Task: estimate the r2SCAN meta-GGA result for thortveitite-type scandium pyrogermanate (C2/m, #12).
Answer: bulk over shear modulus 2.56, longitudinal sound speed 7.49 km/s, transverse sound speed 3.80 km/s, mean sound speed 4.26 km/s, Debye temperature 546 K and minimum lattice thermal conductivity 1.6 W/(m K)

Task: estimate the r2SCAN meta-GGA result for Ca2RhSi2 (C2/m, #12).
Answer: nearest neighbours (Rh–Si) 2.37 Å, nearest neighbours (Si–Si) 2.46 Å and nearest neighbours (Ca–Si) 2.95 Å

Q: What does r2SCAN meta-GGA give for YAg2ScO4 (P-3m1, #164)?
A: The mean Bader charge (Ag) is 0.50 e, the mean Bader charge (Y) is 2.19 e, the mean Bader charge (Sc) is 2.12 e and the mean Bader charge (O) is -1.33 e.

Task: estimate the r2SCAN meta-GGA result for MgGa12Al7 (R-3, #148).
Answer: permittivity at 633 nm (ε1) -50 and permittivity at 633 nm (ε2) 27

Task: estimate the HSE06 hybrid DFT result for tavorite LiNiSO4F.
Answer: calculated widest gap near the Fermi level 5.651 eV, calculated gap between filled and empty levels 5.651 eV and largest spin moment on one atom 1.788 μB

Task: estimate the vdW-DF-C09 result for the (010) double perovskite La2ZnIrO6 surface (8.6 Å thick).
Answer: work function 4.39 eV

Task: estimate the r2SCAN+rVV10 result for MnIn2Zr2Se6 (C2/m, #12).
Answer: mean electron effective mass 0.86 m_e

Q: What does r2SCAN+rVV10 give for the Bi(0001)/Ta-terminated TaN(0001) (tungsten carbide type) interface?
A: The work of separation is 1.71 J/m², the work of adhesion (at most twice the metal's surface energy) is 0.622 J/m², the contact angle is 0 degrees and the spacing is 2.59 Å.

Task: estimate the r2SCAN meta-GGA result for Ni6Ga2B (Fm-3m, #225).
Answer: colour CIELAB (L*) 81, colour CIELAB (a*) 0.00, colour CIELAB (b*) 16 and colour CIELAB (C*) 16

Q: What does r2SCAN+rVV10 give for Rb4Ta2S11 (Pca2_1, #29)?
A: The electron density of states mass is 2.9 m_e, the effective density of conduction states at 300 K is 1.3e+20 per cm³, the distance to the next conduction band is 0.00 eV, the hole mass is 9.5 m_e, the hole density of states mass is 8.2 m_e and the effective density of valence states at 300 K is 5.9e+20 per cm³.

Task: estimate the DFT (PBEsol) result for Cu2AlGaO4 (R-3m, #166).
Answer: mean electron effective mass 0.55 m_e

Q: What does r2SCAN meta-GGA give for a Zn-on-Ni substitution in Mg4NiCu2 (R-3m, #166) (1/4 substitution)?
A: The lattice constant a is 4.389 Å, the lattice constant c is 21.15 Å, the mean distance from the doped site to its 14 nearest neighbours is 2.868 Å and the change in volume per atom is 1.413 %.

Task: estimate the r2SCAN meta-GGA result for RbAgCO3 (Ibca).
Answer: energy above hull 0.0 meV/atom, cohesive energy 4.70 eV/atom and density 4.48 g/cm³

Q: What does DFT (PBEsol) give for Y4Se3S (Pm-3m, #221)?
A: The formation energy is -1.92 eV/atom.

Task: estimate the r2SCAN+rVV10 with HSE06 band edges result for the Re(0001)/olivine-structured BeAl2O4(100) interface.
Answer: electron barrier 4.74 eV

Task: estimate the HSE06 hybrid DFT result for SrCoAsO6 (P312).
Answer: electronic permittivity 5.23, refractive index 2.29, birefringence 0.641, reflectance below the gap 0.153 and electronic polarisability 15.6 Å³ per formula unit

Q: What does HSE06 hybrid DFT give for Rb2GaAlO4 (I-4, #82)?
A: The calculated smallest direct gap is 5.339 eV.

Task: estimate the HSE06+SOC result for electrons as charge carriers in Bi3O5 (P-1, #2).
Answer: Seebeck coefficient at 900 K (doping 1e+18 per cm³) -747 μV/K, Seebeck coefficient at 900 K (doping 1e+19 per cm³) -548 μV/K, Seebeck coefficient at 900 K (doping 1e+20 per cm³) -350 μV/K and Seebeck coefficient at 900 K (doping 1e+21 per cm³) -152 μV/K

Task: estimate the HISS result for a neutral missing Pt atom in PtCu3Al (R3m, #160) (35-atom host supercell).
Answer: density of states within about 0.4 eV of the Fermi level 0.296 states/eV per atom

Task: estimate the r2SCAN meta-GGA result for CoGa3 (P42/mnm).
Answer: permittivity at 633 nm (ε1) 17 and permittivity at 633 nm (ε2) 16

Task: estimate the r2SCAN meta-GGA result for SrCaPt6Ga4 (P6/mmm, #191).
Answer: formation energy -0.95 eV/atom

Task: estimate the DFT (PBEsol) result for Pt4In3Ga (I4/mmm, #139).
Answer: lattice constant a 4.489 Å, lattice constant c 13.35 Å, density 14.75 g/cm³ and mean distance to the nearest neighbour 2.763 Å

Task: estimate the HSE06 hybrid DFT result for CeSnOS2 (P4/nmm).
Answer: calculated band gap 0.00 eV

Task: estimate the HSE06 hybrid DFT result for a Gd-on-Sn substitution in tin monoxide (Pmn2_1, #31) (remark: 4f levels left out).
Answer: transition level above valence band (+1/0) 2.04 eV and transition level below conduction band (+1/0) 0.04 eV